DFT results

Formula  Symmetry  System  Method  Cubic forces at classical thermal displacements percent of harmonic  Four phonon percent of heat carrying phonons scattering  Tunnelling percent of conductivity
O2 S1 Sc2  P6$_3$/mmc  evaluated at temperature T = 600 K  r²SCAN  20  9  6